Compound; Symmetry; Case; Theory; Remark; Result
Rh₂AgIn₃; No. 123; -; SevenNet-l3i5 (machine-learned potential); -; lowest optical-branch frequency at the BZ center (negative for an imaginary mode) 39.09 cm^-1
Pb₂Sn₂Se₂STe; No. 8; (001) plane strained biaxially by +1%; GGA-PBEsol; doubtful: differences from other cells or methods may come from unequal k-meshes, smearings or other settings; lowest optical-branch frequency at the BZ center (negative for an imaginary mode) -35.86 cm^-1
enargite Cu₃AsS₄; -; (100) plane strained biaxially by -0.5%; r²SCAN; -; lowest optical-branch frequency at the BZ center (negative for an imaginary mode) 62.05 cm^-1
V₃Cr; No. 123; -; GGA-PBEsol; -; lowest optical-branch frequency at the BZ center (negative for an imaginary mode) 152.1 cm^-1
Ge2SSe3; Cm; -3.6% biaxial strain in the (001) plane; rVV10; -; lowest optical-branch frequency at the BZ center (negative for an imaginary mode) 62.47 cm^-1
In₄P₂AsSb; No. 156; -3% biaxial strain in (0001), no Poisson relaxation; GFN1-xTB (tight binding); -; lowest optical-branch frequency at the BZ center (negative for an imaginary mode) -31.76 cm^-1
In₃SbSe₂; No. 71; 0.5 GPa; r²SCAN; -; lowest optical-branch frequency at the BZ center (negative for an imaginary mode) 37.50 cm^-1
W₈NbMo; No. 2; (001) plane strained biaxially by -1.5%; PET-OMAD-S (machine-learned potential); -; lowest optical-branch frequency at the BZ center (negative for an imaginary mode) 133.4 cm^-1
MgAg₂TiSe₄; No. 82; applied [110]–[001] shear of +1.5%; r²SCAN; -; lowest optical-branch frequency at the BZ center (negative for an imaginary mode) 27.05 cm^-1
Hf₂Ta₃Rh; No. 166; -; GGA-PBEsol; -; "lowest optical-branch frequency at the BZ center (negative for an imaginary mode) 79.94 cm^-1; phonon-limited in-plane resistivity ρ_ab at 300 K 27.43 μΩ-cm; phonon-limited resistivity along the c axis at 300 K 16.84 μΩ-cm; EPC constant λ 0.222; average distance an electron travels between collisions at 300 K 9.914 nm"
YRu₂SiP; No. 107; same cell size and shape as YFe₂SiP; MACE-MPA-0 (machine-learned potential); -; lowest optical-branch frequency at the BZ center (negative for an imaginary mode) 159.5 cm^-1
Sc₆P₃TeSe₂; No. 12; same cell size and shape as Sc₆As₃TeSe₂; GGA-PBEsol; -; lowest optical-branch frequency at the BZ center (negative for an imaginary mode) 99.75 cm^-1
HfWN; No. 157; -; MACE-MPA-0 (machine-learned potential); -; lowest optical-branch frequency at the BZ center (negative for an imaginary mode) 19.32 cm^-1
YScN₂; No. 65; -; GGA-PBEsol; -; lowest optical-branch frequency at the BZ center (negative for an imaginary mode) -78.10 cm^-1
IrNiCu; No. 107; 2.5 GPa; GGA-PBEsol; -; lowest optical-branch frequency at the BZ center (negative for an imaginary mode) 146.4 cm^-1
Pb4Cd2Se5Te; P-3m1; +0.75% biaxial strain in the (0001) plane; PET-MAD-S 1.6 (machine-learned potential); -; lowest optical-branch frequency at the BZ center (negative for an imaginary mode) 23.24 cm^-1
TiNbSi2As2; P4mm; -; GGA-PBEsol; -; "lowest optical-branch frequency at the BZ center (negative for an imaginary mode) 123.4 cm^-1; phonon-limited in-plane resistivity ρ_ab at 300 K 17.75 μΩ-cm; phonon-limited resistivity along the c axis at 300 K 67.67 μΩ-cm; EPC constant λ 0.283; average distance an electron travels between collisions at 300 K 9.285 nm"
NaLiCdO₂; No. 12; (001) plane strained biaxially by +1.5%; HSE; -; lowest optical-branch frequency at the BZ center (negative for an imaginary mode) 52.50 cm^-1
MgAg₂GeSSe₃; No. 8; -; MACE-MPA-0 (machine-learned potential); -; lowest optical-branch frequency at the BZ center (negative for an imaginary mode) 39.16 cm^-1
Mn₂CoGe; No. 216; applied [110]–[001] shear of +1.5%; GGA-PBEsol; doubtful; lowest optical-branch frequency at the BZ center (negative for an imaginary mode) 214.3 cm^-1
SrThBr₆; No. 12; -; HSE06+D3(BJ); -; lowest optical-branch frequency at the BZ center (negative for an imaginary mode) 22.87 cm^-1
GaS; R-3m; +0.75% shear strain between [11-20] and [0001]; BEEF-vdW; -; lowest optical-branch frequency at the BZ center (negative for an imaginary mode) 57.15 cm^-1
NbSe₂Cl₂; No. 12; -; optB88-vdW; -; lowest optical-branch frequency at the BZ center (negative for an imaginary mode) 69.06 cm^-1
BaCaO₂; No. 194; -; N12; -; "lowest optical-branch frequency at the BZ center (negative for an imaginary mode) 66.43 cm^-1; mean electronic dielectric constant ε_∞ 4.164; zero-frequency electronic refractive index (directional average) 2.041; signed birefringence (n_ε − n_ω) 0.006"